{"formula": "orthorhombic Nb2RuB2", "sg": "Immm, no. 71", "xc": "r2SCAN", "conventional cell volume (10 atoms) [Å³]": 119.3, "volume per atom [Å³]": 11.93}
{"formula": "Ag7(SeO3)4", "sg": "P1", "xc": "r2SCAN", "conventional cell volume (Z = 1) [Å³]": 342.5}